Calculated properties

- Nb-1212 (Sr2GdCu2NbO8) in I4/mcm, tetragonal: r2SCAN+U quadrupole coupling size (Gd) 183 MHz, highest NQR line (Gd) 91.5 MHz, field gradient Vzz (Cu) -12.0 ×10²¹ V/m², field gradient's asymmetry (Cu) 0.00, quadrupole coupling size (Cu) 63.7 MHz, highest NQR line (Cu) 31.8 MHz
- monoclinic Ti2VPd8 in C2/m, monoclinic: DFT-r2SCAN quadrupole coupling size (V) 0.820 MHz, highest NQR line (V) 0.164 MHz
- tetragonal LiBiCu2O4 in P4/nmm, tetragonal: r2SCAN+U quadrupole coupling size (Bi) 513 MHz, highest NQR line (Bi) 85.4 MHz, field gradient Vzz (Cu) -4.91 ×10²¹ V/m², field gradient's asymmetry (Cu) 0.33, quadrupole coupling size (Cu) 26.1 MHz, highest NQR line (Cu) 13.3 MHz
- orthorhombic potassium metaarsenate in P2_12_12_1, orthorhombic: DFT-r2SCAN quadrupole coupling size (As) 150 MHz, highest NQR line (As) 79.1 MHz
- tetragonal NbPdAl in I4mm, tetragonal: DFT-r2SCAN quadrupole coupling size (Pd) 0.811 MHz, highest NQR line (Pd) 0.243 MHz, field gradient Vzz (Al) -0.90 ×10²¹ V/m², field gradient's asymmetry (Al) 0.00, quadrupole coupling size (Al) 3.19 MHz, highest NQR line (Al) 0.957 MHz
- La4ScZn in P4/mmm: DFT-r2SCAN quadrupole coupling size (Zn) 4.03 MHz, highest NQR line (Zn) 1.21 MHz
- monoclinic CsZnTiCl6 in C2, monoclinic: r2SCAN+U+rVV10 quadrupole coupling size (Zn) 1.29 MHz, highest NQR line (Zn) 0.345 MHz, field gradient Vzz (Ti) 8.58 ×10²¹ V/m², field gradient's asymmetry (Ti) 0.52, quadrupole coupling size (Ti) 51.2 MHz, highest NQR line (Ti) 10.7 MHz
- monoclinic C10H16ClN in P2_1, monoclinic: r2SCAN+rVV10 quadrupole coupling size (Cl) 4.80 MHz, highest NQR line (Cl) 2.45 MHz